Calculated properties

[DFT-r2SCAN] O3 P1 Rb1 (No. 14): elastic shear modulus = 13.6 GPa, elastic modulus (E) = 35.0 GPa, ν = 0.29, density = 3.05 g cm⁻³, bulk modulus (K) = 26.2 GPa, universal anisotropy = 1.9